DFT results

Task: estimate the r2SCAN+rVV10 result for Ce6NiBr10 (No. 2).
Answer: net magnetic moment 0.00 μB/formula unit

Q: What does DFT (r2SCAN) give for Y4C2Te (Cmcm)?
A: The net magnetic moment is 0.00 μB/formula unit.

Task: estimate the r2SCAN+U+rVV10 result for NbVF6 (No. 139).
Answer: net magnetic moment 0.00 μB/formula unit

Task: estimate the HLE17 result for NiCoAl2 (No. 123).
Answer: net magnetic moment 1.00 μB/formula unit

Q: What does hybrid DFT (HSE06) give for Ba7La16Cu4CoPt4O40 (No. 1) (remark: the magnetic order is undecided)?
A: The net magnetic moment is 1.00 μB/formula unit.

Q: What does TPSS give for ZrFe6Si3Ge3 (No. 156) (remark: not the ground state)?
A: The net magnetic moment is 7.96 μB/formula unit.

Q: What does DFT (r2SCAN) give for Cu2ZnAs2S3 (No. 38)?
A: The net magnetic moment is 0.00 μB/formula unit.

Q: What does r2SCAN+rVV10 give for Ac2TcO4 (No. 139)?
A: The net magnetic moment is 0.00 μB/formula unit.

Q: What does r2SCAN+rVV10 give for BaCa4Te5 (No. 166)?
A: The net magnetic moment is 0.00 μB/formula unit.

Q: What does DFT-LDA give for Mo2VSe5Te (No. 8) (remark: another spin order may be lower)?
A: The net magnetic moment is 0.58 μB/formula unit.

Task: estimate the DFT (r2SCAN) result for RbDyO2 (R-3m) (remark: 4f moments left out).
Answer: net magnetic moment 0.00 μB/formula unit

Q: What does DFT (r2SCAN) give for Ag5CuPt2O8 (P2/m)?
A: The net magnetic moment is 0.30 μB/formula unit.

Task: estimate the DFT (r2SCAN) result for Li5SiSb4 (No. 83).
Answer: net magnetic moment 0.00 μB/formula unit

Q: What does DFT (r2SCAN) give for AgNiVO4 (No. 62)?
A: The net magnetic moment is 0.00 μB/formula unit.

Q: What does DFT (r2SCAN) give for Rb3Ca2VMo2O12 (No. 9)?
A: The net magnetic moment is 0.00 μB/formula unit.

Q: What does DFT (r2SCAN) give for NiCuAu2 (No. 123)?
A: The net magnetic moment is 0.00 μB/formula unit.

Q: What does r2SCAN+rVV10 give for TlYTe4 (No. 124)?
A: The net magnetic moment is 0.00 μB/formula unit.

Task: estimate the DFT (r2SCAN) result for Hf2Ni3As3 (No. 62).
Answer: net magnetic moment 0.00 μB/formula unit

Task: estimate the DFT (r2SCAN) result for CrPd12Sn3 (No. 123) (remark: other calculations of this phase find no net moment).
Answer: net magnetic moment 3.08 μB/formula unit

Task: estimate the DFT (r2SCAN) result for YMgPb (No. 194).
Answer: net magnetic moment 0.00 μB/formula unit

Task: estimate the optB88-vdW result for FePt6Ni (No. 123).
Answer: net magnetic moment 1.37 μB/formula unit

Task: estimate the r2SCAN+U result for TiIrF5 (No. 2) (remark: the magnetic order is undecided).
Answer: net magnetic moment 0.50 μB/formula unit

Q: What does DFT (r2SCAN) give for LaScRu2O6 (R3) (remark: another spin order may be lower)?
A: The net magnetic moment is 2.0 μB/formula unit.

Task: estimate the DFT (r2SCAN) result for NaAg3Cr2O6 (No. 7) (remark: another spin order may be lower).
Answer: net magnetic moment 4.00 μB/formula unit